r²SCAN gives Ag1 Au4 Ba2 In3 in P-4m2, tetragonal a Bader partial charge averaged over Ba sites of 1.35 e, a Bader partial charge averaged over Ag sites of -0.11 e, a Bader partial charge averaged over Au sites of -0.95 e and a Bader partial charge averaged over In sites of 0.40 e.